Calculations on C2 S1 Se1 Zr4 [P-6m2, no. 187] with LDA yield a cell volume of 122.2 Å³, a number of formula units Z of 1 and a volume per atom of 15.28 Å³.
With PBEsol+D3(BJ)+U, we obtain for Be2Mg2Se3Te [R3m] a unit cell volume (hexagonal axes) of 527.6 Å³ and a number of atoms in the cell of 24.
With r2SCAN, we obtain for Ge1 Hf1 O3 [P2₁/m, no. 11] a volume of the conventional unit cell (Z = 2) of 133.9 Å³.
With r²SCAN+D3(BJ)-ATM, we obtain for K6 O1 Te2 [Fm-3m, no. 225] a conventional cell volume (36 atoms) of 1179 Å³.